DFT results

rhombohedral titanium bismuth ruthenium oxide (TiBiRu$_{2}$O$_{6}$) (R3)
functional: r²SCAN
remark: another spin order may be lower
magnetic moment: 0.99 μB per formula unit

cubic rubidium barium osmium oxide (Rb$_{2}$BaOsO$_{6}$) (Fm-3m)
functional: r²SCAN
magnetic moment: 0.00 μB per formula unit

orthorhombic PdGeS$_{3}$ (Cmmm)
functional: r²SCAN
magnetic moment: 0.00 μB per formula unit

orthorhombic cadmium iron mercury telluride (Cd$_{2}$FeHgTe$_{4}$) (Pmm2)
functional: HISS
magnetic moment: 0.00 μB per formula unit

hexagonal NbSi$_{2}$
functional: r2SCAN+D3
magnetic moment: 0.00 μB per formula unit

monoclinic Cu$_{3}$(OH)$_{2}$F$_{4}$ (P2$_{1}$/c)
functional: r²SCAN
magnetic moment: 1.00 μB per formula unit

Li2CdZnF6 (R3)
functional: r²SCAN
magnetic moment: 0.00 μB per formula unit

Ca4NiAg (C2/c)
functional: r²SCAN
magnetic moment: 0.00 μB per formula unit